## BaMg2Cu2 [Fmmm]
r2SCAN results
unit-cell parameter a: 6.239 angstrom
b lattice parameter: 6.245 angstrom
lattice constant c: 12.11 angstrom
theoretical density: 4.406 g/cc
mean nearest-neighbour distance: 2.842 angstrom
average nearest-neighbor distance around Ba (CN = 16): 3.565 angstrom

## defect chalcopyrite cadmium thioaluminate [I-4], holes
r2SCAN + SOC results
Seebeck coefficient at 600 K and a carrier concentration of 1e+18 cm⁻³: 827 uV/K
Seebeck coefficient at 600 K and a carrier concentration of 1e+19 cm⁻³: 629 uV/K
Seebeck coefficient at 600 K and a carrier concentration of 1e+20 cm⁻³: 431 uV/K
Seebeck coefficient at 600 K and a carrier concentration of 1e+21 cm⁻³: 233 uV/K

## orthorhombic Mn3Ir5 [Cmmm]
r2SCAN results
r2SCAN saturation magnetization μ_0M_s: 0.22 T
magnetic anisotropy field μ₀H_K calculated self-consistently with r²SCAN: 46.1 T
theoretical maximum BH product from self-consistent r2SCAN calculations: 10 kJ/m³
magnetic hardness parameter κ (self-consistent r2SCAN): 10.25

## RbCr2F7 [P2/m]
r2SCAN+U shifted to the HSE06 gap results
optical absorption edge at 1 μm⁻¹ (direct transitions only): 5.25 eV
calculated absorption threshold measured from the band-gap energy: 0.11 eV
optical absorption edge at 10 μm⁻¹ (direct transitions only): 6.80 eV
coefficient of direct absorption for 589 nm light: 0.00 per μm
η_max of an ideal 0.5 μm thick solar cell (direct transitions only): 0.0 %

## tetragonal Hf15SiO32 [P-4m2]
r2SCAN+rVV10 results
formation energy per atom: -3.76 eV per atom

## orthorhombic magnesium selenate [Cmcm], O vacancy defect, on the 8f position with (x, y, z) = (0, 0.24, 0.04)
r2SCAN with HSE06 band edges results
remark: further charges may be stable
no. of unpaired e⁻ (charge +1): 1
no. of unpaired e⁻ (charge 0): 0.00

## triclinic NiC8H12S4 [P-1]
r2SCAN+rVV10 results
principal component of the electric field gradient at the nickel site: 8.32 ×10²¹ V/m²
quadrupole asymmetry parameter for nickel: 0.75
abs(C_Q) for Ni: 32.6 MHz
position of the highest-frequency peak in the nickel NQR spectrum: 17.7 MHz

## orthorhombic NbFe4B2 [Cmmm]
r2SCAN results
calculated band-gap energy: 0.00 eV